DFT results

Al2Ba3Si2(011) surface (Immm), terminated by Ba over Si by r2SCAN => work function Φ 2.13 eV
Zn3Pt4La2Ge (P-4m2) by r2SCAN (remark: elastically unstable) => elastic stiffness C11 156 GPa, elastic stiffness C12 66.0 GPa, elastic stiffness C13 121 GPa, elastic stiffness C33 160 GPa, elastic stiffness C44 15.8 GPa, elastic stiffness C66 -23.8 GPa
SiSeS (Ima2) by r²SCAN+rVV10 => bulk modulus 16 GPa
cubic ZrO2 (111) on a MgO2H2 (0001) substrate by r²SCAN+rVV10 => W_sep 0.412 J/m^2, minimum interfacial distance 1.87 Å, interfacial dipole energy 0.623 eV
CrH3 (Pm-3m) by PBEsol => magnetic moment 0.49 μB per atom
orthorhombic perovskite calcium titanium trioxide by r2SCAN => temperature coefficient of the band gap at room temperature -0.19 meV/K, band gap ZPR -421 meV, Eg(300 K) − Eg(static lattice) -427 meV, band gap shift ΔEg at room temperature relative to 0 K -6 meV, orientationally averaged clamped-ion permittivity 5.60; vs lab value: electronic permittivity = 6 (300 K)
AlNi2Zr2 (P4/mbm) by r2SCAN => absorptive part of the interband relative permittivity at 3 eV 20, absorptive part of the interband relative permittivity at 5 eV 9.6
TlInBi (P-6m2) by r²SCAN+rVV10 => average Tl Bader charge 0.12 e, average In Bader charge 0.10 e, average Bi Bader charge -0.22 e